C₁₀H₅BrF₆O₃S (space group #2)
functional: r²SCAN+rVV10
effective mass of electrons along the crystallographic b axis: 4.2 m₀
m_e* at 16° from c: 19 m₀

Bi₂SiO₅ (space group #36)
functional: r2SCAN
electron effective mass along c: 0.37 m₀
effective mass of electrons along the crystallographic b axis: 0.37 m₀
m_e* along a: 3.3 m₀

Zn₃(VO)₂(PO₄)₄ (space group #42)
functional: r2SCAN
effective mass of electrons along the crystallographic b axis: 2.2 m₀
m_e* along a: 2.4 m₀

Hg₃SbI₃ (space group #6)
functional: r²SCAN+rVV10
effective mass of electrons along the crystallographic b axis: 0.049 m₀
electron mass 19° off the [101̄] direction: 0.25 m₀
electron mass 17° off the [101] direction: 0.60 m₀

γ-LiFeO₂
functional: r²SCAN+U
in-plane (ab) electron effective mass: 9.9 m₀
electron effective mass along c: 5.4 m₀

BaMoF₆ (space group #2)
functional: r²SCAN+U
effective mass of conduction electrons along a direction inclined 6° to the reciprocal lattice vector a*: 8.2 m₀
electron effective mass m_e* (18° off the b-axis): 11 m₀
electron mass 22° off the ab-plane normal: 35 m₀

RbPbMnBr₅ (space group #15)
functional: r²SCAN+U+rVV10
electron mass 5° off the ab-plane normal: 1.8 m₀
effective mass of electrons along the crystallographic b axis: 1.9 m₀
electron effective mass at 5° from the a axis: 2.1 m₀

CuSn(BO₃)₂ (space group #2)
functional: r2SCAN
electron mass 2° off the [011̄] direction: 18 m₀
electron mass 13° off the [111] direction: 23 m₀

Gd₄Po₃S₄ (space group #12)
functional: r²SCAN+rVV10
electron effective mass along [101̄]: 0.11 m₀
effective mass of electrons along the crystallographic b axis: 3.2 m₀
electron effective mass along [101]: 8.1 m₀

Ac2O2(O2) (space group C2/m)
functional: r2SCAN
electron mass 4° off the [101̄] direction: 0.58 m₀
effective mass of electrons along the crystallographic b axis: 0.59 m₀
electron mass 6° off the [101] direction: 3.8 m₀

HgCdPCl₂ (space group #12)
functional: r²SCAN+rVV10
m_e* at 11° from c: 0.38 m₀
effective mass of electrons along the crystallographic b axis: 0.39 m₀
effective mass of conduction electrons along a direction inclined 11° to the reciprocal lattice vector a*: 0.47 m₀

C₂H₁₂F₆N₂Si (space group #15)
functional: r²SCAN+rVV10
electron mass 4° off the [101] direction: 0.70 m₀
effective mass of electrons along the crystallographic b axis: 1.1 m₀
electron effective mass along [101̄]: 1.5 m₀

HoWO₄Br (space group #2)
functional: r2SCAN
electron effective mass m_e* (24° off the b-axis): 1.4 m₀
effective mass of conduction electrons along a direction inclined 20° to the reciprocal lattice vector a*: 1.8 m₀
electron mass 13° off the [011] direction: 2.2 m₀

LiPaBr5 (space group C2/c)
functional: r²SCAN+rVV10
electron mass 3° off the [101] direction: 20 m₀

K₂InTiBr₆ (space group #2)
functional: r²SCAN+U+rVV10
electron mass 8° off the [011̄] direction: 4.8 m₀
electron mass 9° off the [011] direction: 12 m₀
effective mass of conduction electrons along a direction inclined 8° to the reciprocal lattice vector a*: 47 m₀

Au2ZrTe3 (space group C2/m)
functional: r²SCAN+rVV10
effective mass of electrons along the crystallographic b axis: 0.32 m₀
electron mass 18° off the [101] direction: 1.1 m₀
m_e* at 32° from c: 4.3 m₀